Simulation summary

Within r2SCAN, La6IrPt2N [P2_1/c, no. 14] is found to have a formation energy of -1.00 eV atom⁻¹.
TlVN2 [Fd-3m, no. 227] was studied in PBEsol, where its arithmetic mean of the Voigt and Reuss shear moduli equals 23.04 GPa, its Young's modulus E in the Hill approximation equals 64.87 GPa, its second-order elastic constant C11 equals 134.9 GPa, its second-order elastic constant C12 equals 108.5 GPa and its second-order elastic constant C44 equals 33.40 GPa.
Ta4CTe5 [C2/m, no. 12] was studied in r2SCAN, where its density of states at the Fermi level with spin-orbit coupling equals 0.33 per eV per atom.
Within r²SCAN+DMFT at 600 K with a fixed double counting, paramagnetic, with an assumed rate for phonons, Ta2MnFe3 [P6_3/mmc, no. 194] is found to have a ρ(T = 600 K) calculated within DMFT of 81 uOhm cm and a thermoelectric power calculated within DMFT at 600 K of 0.5 μV/K.
Within r²SCAN+rVV10, BaCaZnP2 [Cmc2_1, no. 36] (T = 600 K) is found to have a frequency at which the normalised accumulated lattice thermal conductivity reaches 50% of 44 1/cm and a frequency at which the normalised accumulated lattice thermal conductivity reaches 90% of 163 1/cm.
Within r²SCAN+U, La2FeO5 [Pnma, no. 62] is found to have an electronic DOS at the Fermi energy of 0.091 per eV per atom.
Within r²SCAN+rVV10, Sn2GeSSe5 [P3m1, no. 156] is found to have a calculated bandgap of 0.25 eV.
Within r2SCAN, Ba3ZnTiWO9 [P6_3mc, no. 186] is found to have a compression modulus of 123 GPa.
Within r²SCAN+rVV10, the (100) surface of Ba2SrSb2 [P21/c] (ending in Ba over Sb) is found to have a Δz of surface Ba (positive away from the slab center) of -0.04 angstrom.
Within r²SCAN+rVV10, Ba4As2S [I-42d, no. 122] is found to have a bulk/shear modulus ratio of 1.68, a speed of longitudinal sound waves of 3.49 km s⁻¹, a shear-wave speed cs of 2.01 km s⁻¹, an average speed of sound of 2.23 km s⁻¹, a characteristic Debye temperature Θ of 206 K and a theoretical minimum κL of 0.40 W m-1 K-1.
Within r2SCAN, RuSbP [P2_1/c, no. 14] is found to have an imaginary dielectric function ε2 (interband only) at 3 eV of 17 and an imaginary dielectric function ε2 (interband only) at 5 eV of 15.
TlIF6 [R-3m, no. 166] was studied in r²SCANh, where its calculated smallest valence-to-conduction band gap at the same k-point equals 4.695 eV.
Within r2SCAN, Mo2PdSi3 [Amm2, no. 38] (at the lattice parameters of Mo2GeSi3) is found to have a wavenumber of the lowest-lying optical phonon at the Brillouin zone centre (negative if imaginary) of 42.38 1/cm.
Y4As3Te [Pmmm, no. 47] was studied in r²SCAN+rVV10, where its unscreened free-electron (Drude) plasma energy equals 3.65 eV, its minimum unscreened plasma energy over polarizations equals 3.37 eV, its lowest plasmon frequency equals 1.13 eV, its above-plasmon transparency window width equals 0.23 eV, its solar absorptivity of the opaque material equals 64 % and its luminous transmittance of a 10 nm thick film equals 47 %.
Within r2SCAN, Ce2GaNbN5 [Cmc2_1, no. 36] is found to have a Ce 5d orbital occupancy per atom of 1.5, a cerium 5d band centre (filled states only, Fermi level at zero) of -3.75 eV, a Ce 4f orbital occupancy per atom of 1.0, a cerium 4f band centre (filled states only, Fermi level at zero) of -1.74 eV, a Ga 4s orbital occupancy per atom of 0.7 and a gallium 4s band centre (filled states only, Fermi level at zero) of -8.52 eV.
A (110) slab of chalcopyrite LiInTe2 was studied in r2SCAN, where its γ_surf equals 0.34 J/m2.
Pd15AgSn4 [P4/mmm, no. 123] was studied in r2SCAN, where its plasma frequency ωp equals 2.53 eV, its vF,rms equals 2.47 ×10⁵ m/s, its bulk resistivity × electron mean free path equals 22.3 ×10⁻¹⁶ Ω m², its lowest plasma frequency ωp equals 1.92 eV, its highest plasma frequency ωp in any direction equals 2.79 eV and its ρλ product along the best axis equals 19.0 ×10⁻¹⁶ Ω m².
Na2SrAsH [P4/mmm, no. 123] was studied in r2SCAN, where its formation energy equals -0.70 eV atom⁻¹.
Within GW (G₀W₀@r²SCAN), PdSiS3 [Pbam] (start: r²SCAN) is found to have a calculated bandgap of 2.42 eV.
Within r2SCAN, largely disordered Mg3V on a-HfO2, interfacial oxygen 2 nm⁻² (remark: a learned potential made the glass; this method failed its lab check) is found to have an eWF of 3.384 eV.
Within r2SCAN, Ca4CuAg [C2/c, no. 15] is found to have a width of the hyperbolic region of 0.00 eV and an avg. Im ε_inter for λ from 800 to 2500 nm of 34.
Th4AmO10 [I4/mmm, no. 139] was studied in r2SCAN, where its density of states at the Fermi level with spin-orbit coupling equals 0.14 per eV per atom.
Al on Hf's site in SrHfSi3O9 [P-6c2] was studied in r²SCAN with HSE06 band edges (remark: further charges may be stable), where its transition level ε(0/−) measured from the VBM equals 1.85 eV and its transition level ε(0/−) measured down from the CBM equals 4.69 eV.
Within r2SCAN, LiBaGa3N4 [P2/m, no. 10] is found to have a formation energy of -0.64 eV atom⁻¹.